DFT results

## Si4Ge3Sn [Pmm2]
GFN1-xTB (tight binding) results
computed occupied-unoccupied gap: 0.000 eV

## BaTl2Cr2O8 [R-3m], neutral O interstitial, 26-atom cell
r2SCAN results
computed occupied-unoccupied gap: 0.839 eV

## titanite-type CaGe2O5 [C2/c], Mg substituting for Ge (4-fold site), 12.5% Mg
HSE06 results
computed occupied-unoccupied gap: 2.317 eV
total magnetization of the cell: 2 Bohr magnetons
largest local spin magnetic moment μ_spin: 0.584 Bohr magnetons

## YVN2 [P63/mmc]
MS1 results
computed occupied-unoccupied gap: 0.069 eV

## AgSbGa2S5, sheet
HSE06 results
computed occupied-unoccupied gap: 0.095 eV